First-principles data

compound & space group & theory & remark & magnetic moment [μB per formula unit] \\
\hline
full-Heusler Fe$_2$MnGe & - & DFT (LDA) & other calculations of this phase find no net moment & 3.01 \\
CdK$_5$P & P-6m2 & DFT (r2SCAN) & - & 0.00 \\
AlMg$_2$AgS$_4$ & I-42m & r²SCAN+rVV10 & - & 0.00 \\
Pb$_4$Tl$_5$ & I4/mmm & DFT (r2SCAN) & - & 0.00 \\
SnZnS & P2$_1$ & r²SCAN+rVV10 & - & 0.00 \\
L10 manganese aluminum & - & r²SCAN+rVV10 & other calculations of this phase find no net moment & 2.69 \\
LuTl$_3$O$_4$ & P3m1 & HSE06+D3 & - & 0.00 \\
SnNiY$_2$Se$_6$ & Pmc2$_1$ & r²SCAN+rVV10 & - & 0.00 \\
Cs2NiP2 & Cmcm & r²SCAN+rVV10 & - & 0.00 \\
yttrium molybdate & C2/c & DFT (r2SCAN) & - & 0.00 \\
AlBe$_6$CuLi & P3m1 & DFT (r2SCAN) & - & 0.00 \\
Ru$_2$YGdSi$_4$ & Pm & DFT (r2SCAN) & - & 7.19 \\
Ca$_3$Sr$_3$C$_6$S$_2$ & P2$_1$ & BEEF-vdW & - & 0.00 \\
V$_5$K$_3$S$_{10}$ & P1 & DFT (r2SCAN) & - & 8.00 \\
MoFeLaCaO$_6$ & Pc & r²SCAN+U & - & 3.0 \\
Ag$_{24}$CAs$_7$HS$_{31}$ & Cm & r²SCANh & - & 0.00 \\